Computed values

## CdCl6DyIn (P-31c)
r2SCAN+rVV10 results
mean atoms-in-molecules (AIM) charge on Dy: 2.13 e
mean atoms-in-molecules (AIM) charge on Cd: 1.23 e
mean atoms-in-molecules (AIM) charge on In: 0.85 e
mean atoms-in-molecules (AIM) charge on Cl: -0.70 e

## CaGaGe (Pnma)
r2SCAN results
mean atoms-in-molecules (AIM) charge on Ca: 1.35 e
mean atoms-in-molecules (AIM) charge on Ga: -0.20 e
mean atoms-in-molecules (AIM) charge on Ge: -1.15 e

## α-MnO4S
r2SCAN+U results
mean atoms-in-molecules (AIM) charge on Mn: 1.65 e
mean atoms-in-molecules (AIM) charge on S: 4.10 e
mean atoms-in-molecules (AIM) charge on O: -1.44 e

## Ga2LaPt2Zn (P-3m1)
r2SCAN results
mean atoms-in-molecules (AIM) charge on La: 1.68 e
mean atoms-in-molecules (AIM) charge on Pt: -1.43 e
mean atoms-in-molecules (AIM) charge on Zn: 0.45 e
mean atoms-in-molecules (AIM) charge on Ga: 0.36 e

## CaO6Pb2Ra3 (P-3m1)
r2SCAN results
mean atoms-in-molecules (AIM) charge on Ra: 1.57 e
mean atoms-in-molecules (AIM) charge on Ca: 1.57 e
mean atoms-in-molecules (AIM) charge on Pb: 0.98 e
mean atoms-in-molecules (AIM) charge on O: -1.37 e

## Mo3Nb3W2 (Immm)
r2SCAN results
mean atoms-in-molecules (AIM) charge on Nb: 0.52 e
mean atoms-in-molecules (AIM) charge on W: -0.42 e
mean atoms-in-molecules (AIM) charge on Mo: -0.24 e

## Hf6RuSn2 (P-62m)
r2SCAN results
mean atoms-in-molecules (AIM) charge on Hf: 0.98 e
mean atoms-in-molecules (AIM) charge on Ru: -2.53 e
mean atoms-in-molecules (AIM) charge on Sn: -1.66 e

## RaS3Sr2 (P-3m1)
r2SCAN+rVV10 results
mean atoms-in-molecules (AIM) charge on Ra: 1.47 e
mean atoms-in-molecules (AIM) charge on Sr: 1.53 e
mean atoms-in-molecules (AIM) charge on S: -1.51 e

## Al6GaZn (P4/mmm)
r2SCAN results
mean atoms-in-molecules (AIM) charge on Zn: -0.62 e
mean atoms-in-molecules (AIM) charge on Ga: -0.90 e
mean atoms-in-molecules (AIM) charge on Al: 0.25 e

## FeNiP4 (P2/m)
r2SCAN results
mean atoms-in-molecules (AIM) charge on Fe: 0.38 e
mean atoms-in-molecules (AIM) charge on Ni: 0.20 e
mean atoms-in-molecules (AIM) charge on P: -0.14 e

## Al2BaRh (Pnma)
r2SCAN results
mean atoms-in-molecules (AIM) charge on Ba: 1.08 e
mean atoms-in-molecules (AIM) charge on Rh: -3.08 e
mean atoms-in-molecules (AIM) charge on Al: 1.00 e

## AlO6PdSr2 (R-3m)
r2SCAN results
mean atoms-in-molecules (AIM) charge on Sr: 1.66 e
mean atoms-in-molecules (AIM) charge on Pd: 1.54 e
mean atoms-in-molecules (AIM) charge on Al: 2.59 e
mean atoms-in-molecules (AIM) charge on O: -1.24 e

## MoNi2Pd (Pmmm)
r2SCAN results
mean atoms-in-molecules (AIM) charge on Mo: 0.70 e
mean atoms-in-molecules (AIM) charge on Ni: -0.15 e
mean atoms-in-molecules (AIM) charge on Pd: -0.40 e

## KPuSn2F8 (P-1)
r2SCAN+U results
mean atoms-in-molecules (AIM) charge on K: 0.91 e
mean atoms-in-molecules (AIM) charge on Pu: 2.33 e
mean atoms-in-molecules (AIM) charge on Sn: 1.61 e
mean atoms-in-molecules (AIM) charge on F: -0.81 e

## I6InK2Tl3 (C2/m)
r2SCAN+rVV10 results
mean atoms-in-molecules (AIM) charge on K: 0.82 e
mean atoms-in-molecules (AIM) charge on Tl: 0.59 e
mean atoms-in-molecules (AIM) charge on In: 0.63 e
mean atoms-in-molecules (AIM) charge on I: -0.68 e

## Ag4Au2Ga (Cmmm)
r2SCAN results
mean atoms-in-molecules (AIM) charge on Ag: 0.11 e
mean atoms-in-molecules (AIM) charge on Au: -0.50 e
mean atoms-in-molecules (AIM) charge on Ga: 0.57 e

## RbSrInCl6 (P-31c)
r2SCAN+rVV10 results
mean atoms-in-molecules (AIM) charge on Rb: 0.88 e
mean atoms-in-molecules (AIM) charge on Sr: 1.64 e
mean atoms-in-molecules (AIM) charge on In: 1.76 e
mean atoms-in-molecules (AIM) charge on Cl: -0.71 e

## HfS2 (R-3m)
r2SCAN+rVV10 results
mean atoms-in-molecules (AIM) charge on Hf: 2.24 e
mean atoms-in-molecules (AIM) charge on S: -1.12 e

## Pt2RhY3 (Cmmm)
r2SCAN results
mean atoms-in-molecules (AIM) charge on Y: 1.71 e
mean atoms-in-molecules (AIM) charge on Rh: -1.58 e
mean atoms-in-molecules (AIM) charge on Pt: -1.77 e

## La2SnS5 (Pbam)
r2SCAN results
mean atoms-in-molecules (AIM) charge on La: 1.93 e
mean atoms-in-molecules (AIM) charge on Sn: 1.66 e
mean atoms-in-molecules (AIM) charge on S: -1.10 e

## AuCs2CuH6 (I4/mmm)
r2SCAN results
mean atoms-in-molecules (AIM) charge on Cs: 0.82 e
mean atoms-in-molecules (AIM) charge on Cu: 0.19 e
mean atoms-in-molecules (AIM) charge on Au: 0.04 e
mean atoms-in-molecules (AIM) charge on H: -0.31 e

## C4H6CdClN3O3S (P-1)
r2SCAN+rVV10 results
mean atoms-in-molecules (AIM) charge on Cl: -0.67 e

## RbSSeY (P6_3mc)
r2SCAN+rVV10 results
mean atoms-in-molecules (AIM) charge on Rb: 0.79 e
mean atoms-in-molecules (AIM) charge on Y: 2.01 e
mean atoms-in-molecules (AIM) charge on Se: -1.37 e
mean atoms-in-molecules (AIM) charge on S: -1.43 e

## TaZn (P4/mmm)
r2SCAN results
mean atoms-in-molecules (AIM) charge on Ta: 0.37 e
mean atoms-in-molecules (AIM) charge on Zn: -0.37 e